- IrS2 in P-3m1, (0001) surface, slab: large: r2SCAN energy of hydrogen adsorption with the regularized-restored SCAN (r²SCAN) functional -0.42 eV, r2SCAN-calculated adsorption energy E$_{ads}$ for CO -0.07 eV, r2SCAN adsorption energy of H relative to that of CO -0.35 eV
- Mg$_2$Ni$_3$P in R-3m, no. 166, (0001) slab: r2SCAN energy of hydrogen adsorption with the regularized-restored SCAN (r²SCAN) functional -0.77 eV, energy of sulfur adsorption with the regularized-restored SCAN (r²SCAN) functional -2.569 eV, r²SCAN adsorption energy difference ΔE_H* − ΔE_S* 1.80 eV